ZrIr3B4 (space group P63/m) / r2SCAN meta-GGA / real part of the dielectric constant at a wavelength of 633 nm 15 / imaginary part of the dielectric constant at a wavelength of 633 nm 20
GaAl5 (space group No. 65) / r2SCAN meta-GGA / real part of the dielectric constant at a wavelength of 633 nm -62 / imaginary part of the dielectric constant at a wavelength of 633 nm 37
ScPdAu4 (space group C2/m) / r2SCAN meta-GGA / real part of the dielectric constant at a wavelength of 633 nm 0.10 / imaginary part of the dielectric constant at a wavelength of 633 nm 16
MoPt2Si3 (space group No. 26) / r2SCAN meta-GGA / real part of the dielectric constant at a wavelength of 633 nm 13 / imaginary part of the dielectric constant at a wavelength of 633 nm 18
NiGe2P3 (space group Imm2) / r2SCAN meta-GGA / real part of the dielectric constant at a wavelength of 633 nm 13 / imaginary part of the dielectric constant at a wavelength of 633 nm 11
UNpNiOs (space group No. 216) / r2SCAN meta-GGA / real part of the dielectric constant at a wavelength of 633 nm 8.2 / imaginary part of the dielectric constant at a wavelength of 633 nm 51
La2Rh3CuAl4 (space group No. 115) / r2SCAN meta-GGA / real part of the dielectric constant at a wavelength of 633 nm -4.4 / imaginary part of the dielectric constant at a wavelength of 633 nm 15
Y2InGe2 (space group No. 65) / r2SCAN meta-GGA / real part of the dielectric constant at a wavelength of 633 nm -2.2 / imaginary part of the dielectric constant at a wavelength of 633 nm 26
Hf4N3 (space group C2/m) / r2SCAN meta-GGA / real part of the dielectric constant at a wavelength of 633 nm 2.3 / imaginary part of the dielectric constant at a wavelength of 633 nm 16
Y2Cu4GaAl3 (space group P-4m2) / r2SCAN meta-GGA / real part of the dielectric constant at a wavelength of 633 nm -8.1 / imaginary part of the dielectric constant at a wavelength of 633 nm 6.9
ZnIn6Sb2 (space group No. 189) / r²SCAN+rVV10 / real part of the dielectric constant at a wavelength of 633 nm -32 / imaginary part of the dielectric constant at a wavelength of 633 nm 39
Pt7Ga2Sn (space group No. 139) / r2SCAN meta-GGA / real part of the dielectric constant at a wavelength of 633 nm -4.7 / imaginary part of the dielectric constant at a wavelength of 633 nm 26